## LiBaSb (P63/mmc), for T = 300 K
r2SCAN+rVV10 results
lattice thermal conductivity within one 100 nm grain (a): 2.9 W/(m K)
lattice thermal conductivity within one 100 nm grain (b): 2.9 W/(m K)
lattice thermal conductivity within one 100 nm grain (c): 2.6 W/(m K)

## AgGaPoSe (I212121)
r2SCAN+rVV10 results
electron mass (along a): 0.040 m_e
electron mass (along c): 0.045 m_e
electron mass (along b): 0.066 m_e

## Ge(IO3)4 (P-1)
r2SCAN+rVV10 results
mean electron effective mass: 1.20 electron masses

## ScRh deposited on gallium arsenide (100)
r2SCAN meta-GGA results
interface energy: 0.55 J/m²

## La4SnPb3O4 (I4mm)
GGA-PBEsol results
volume: 23.3 Å³ per atom

## CaSc2In9 (P4/mmm)
r2SCAN meta-GGA results
bulk modulus: 55 GPa

## CsRb2Pa3S8 (Cm)
r2SCAN+rVV10 results
field gradient Vzz (Cs): -11.0 ×10²¹ V/m²
field gradient's asymmetry (Cs): 0.13
quadrupole coupling size (Cs): 0.912 MHz
highest NQR line (Cs): 0.195 MHz

## HfGeO4 (I41/amd)
r2SCAN meta-GGA results
formation energy: -2.81 eV per atom